First-principles data

| compound | symmetry | theory | result |
|---|---|---|---|
| Ca2Pd4InGe3 | P-4m2 | DFT-r2SCAN | energy above the convex hull 39 meV per atom; E_coh per atom 4.16 eV/atom; density of states at the Fermi level 0.45 per eV per atom; band-structure Sommerfeld coefficient γ_band 10.7 mJ/(mol K²); crystallographic density Dx 7.15 g/cm3 |
| W3Cr4 | I4/mmm | DFT-r2SCAN | energy above the convex hull 185 meV per atom; E_coh per atom 5.22 eV/atom; density of states at the Fermi level 0.23 per eV per atom; band-structure Sommerfeld coefficient γ_band 3.85 mJ/(mol K²); crystallographic density Dx 12.97 g/cm3; formation energy E_f calculated with spin–orbit coupling (SOC) 0.193 eV/atom |
| Ti2Te2S | P21/m | DFT-r2SCAN | energy above the convex hull 47 meV per atom; E_coh per atom 4.48 eV/atom; density of states at the Fermi level 0.44 per eV per atom; band-structure Sommerfeld coefficient γ_band 5.15 mJ/(mol K²); crystallographic density Dx 5.42 g/cm3; formation energy E_f calculated with spin–orbit coupling (SOC) -1.104 eV/atom |
| Ca2Ir2In3Ge | Cm | DFT-r2SCAN | energy above the convex hull 49 meV per atom; E_coh per atom 4.26 eV/atom; density of states at the Fermi level 0.46 per eV per atom; band-structure Sommerfeld coefficient γ_band 8.64 mJ/(mol K²); crystallographic density Dx 8.55 g/cm3; formation energy E_f calculated with spin–orbit coupling (SOC) -0.566 eV/atom |
| AgSeS | P2/m | DFT-r2SCAN | energy above the convex hull 43 meV per atom; E_coh per atom 2.83 eV/atom; density of states at the Fermi level 0.46 per eV per atom; band-structure Sommerfeld coefficient γ_band 3.30 mJ/(mol K²); crystallographic density Dx 5.24 g/cm3 |
| Ca3Ag2Al4 | C2/m | DFT-r2SCAN | energy above the convex hull 42 meV per atom; E_coh per atom 3.25 eV/atom; density of states at the Fermi level 0.41 per eV per atom; band-structure Sommerfeld coefficient γ_band 8.64 mJ/(mol K²); crystallographic density Dx 3.61 g/cm3 |
| Zr2Pd4Pt | C2/m | DFT-r2SCAN | energy above the convex hull 86 meV per atom; E_coh per atom 5.62 eV/atom; density of states at the Fermi level 0.34 per eV per atom; band-structure Sommerfeld coefficient γ_band 5.67 mJ/(mol K²); crystallographic density Dx 11.52 g/cm3; formation energy E_f calculated with spin–orbit coupling (SOC) -0.830 eV/atom |
| Mo2IrB2 | Pnnm | DFT-r2SCAN | energy above the convex hull 43 meV per atom; E_coh per atom 6.58 eV/atom; density of states at the Fermi level 0.47 per eV per atom; band-structure Sommerfeld coefficient γ_band 5.55 mJ/(mol K²); crystallographic density Dx 12.04 g/cm3; formation energy E_f calculated with spin–orbit coupling (SOC) -0.426 eV/atom |
| VWMo4 | Cmmm | DFT-r2SCAN | energy above the convex hull 0.0 meV per atom; E_coh per atom 5.94 eV/atom; density of states at the Fermi level 0.46 per eV per atom; band-structure Sommerfeld coefficient γ_band 6.54 mJ/(mol K²); crystallographic density Dx 11.21 g/cm3; formation energy E_f calculated with spin–orbit coupling (SOC) -0.077 eV/atom |
| Pd4InSi | Pnma | DFT-r2SCAN | energy above the convex hull 13 meV per atom; E_coh per atom 4.53 eV/atom; density of states at the Fermi level 0.31 per eV per atom; band-structure Sommerfeld coefficient γ_band 4.38 mJ/(mol K²); crystallographic density Dx 10.04 g/cm3 |
| BaHg3Sb | I4mm | r2SCAN+rVV10 | energy above the convex hull 0.0 meV per atom; E_coh per atom 1.98 eV/atom; density of states at the Fermi level 0.18 per eV per atom; band-structure Sommerfeld coefficient γ_band 2.10 mJ/(mol K²); crystallographic density Dx 9.72 g/cm3; formation energy E_f calculated with spin–orbit coupling (SOC) -0.560 eV/atom |
| PaTaMn2H6 | R-3m | DFT-r2SCAN | energy above the convex hull 18 meV per atom; E_coh per atom 3.71 eV/atom; density of states at the Fermi level 0.05 per eV per atom; band-structure Sommerfeld coefficient γ_band 1.3 mJ/(mol K²); crystallographic density Dx 10.43 g/cm3; formation energy E_f calculated with spin–orbit coupling (SOC) -0.234 eV/atom |
| YPdZnIn | F-43m | DFT-r2SCAN | energy above the convex hull 78 meV per atom; E_coh per atom 3.67 eV/atom; density of states at the Fermi level 0.37 per eV per atom; band-structure Sommerfeld coefficient γ_band 3.48 mJ/(mol K²); crystallographic density Dx 8.05 g/cm3 |
| LaY14Sc | P4/mmm | DFT-r2SCAN | energy above the convex hull 84 meV per atom; E_coh per atom 4.02 eV/atom; density of states at the Fermi level 1.45 per eV per atom; band-structure Sommerfeld coefficient γ_band 54.7 mJ/(mol K²); crystallographic density Dx 4.46 g/cm3 |
| La2W2N5 | P4/mmm | DFT-r2SCAN | energy above the convex hull 5 meV per atom; E_coh per atom 6.52 eV/atom; density of states at the Fermi level 0.22 per eV per atom; band-structure Sommerfeld coefficient γ_band 4.59 mJ/(mol K²); crystallographic density Dx 9.71 g/cm3; formation energy E_f calculated with spin–orbit coupling (SOC) -1.212 eV/atom |
| LaAg3Si2 | C2/m | DFT-r2SCAN | energy above the convex hull 75 meV per atom; E_coh per atom 3.98 eV/atom; density of states at the Fermi level 0.26 per eV per atom; band-structure Sommerfeld coefficient γ_band 3.72 mJ/(mol K²); crystallographic density Dx 7.28 g/cm3 |